Crystal & Symmetry & Case & Theory & V/N [A^3/atom] \\
\hline
RbBiTe2 & R-3m & - & r2SCAN+rVV10 & 38.2 \\
ordered Ge0.25Si0.75 & #156 & ε_biax = -2.4% in the (0001) plane & mBEEF & 19.6 \\
FeBSe3 & #12 & - & r2SCAN+rVV10 & 18.2 \\
Hg2SiTe4 & #121 & - & DFT-HSE06 & 34.7 \\
CdIn4Sb4S & #160 & - & DFT-PBEsol & 32.8 \\
ordered Cd0.625Hg0.375S & #156 & ε_biax = -3% in the (0001) plane & DFT-r2SCAN & 24.8 \\
LiSc2Cu & #216 & - & DFT-r2SCAN & 17.4 \\
Ti2WO7 & #13 & - & r2SCAN+rVV10 & 10.9 \\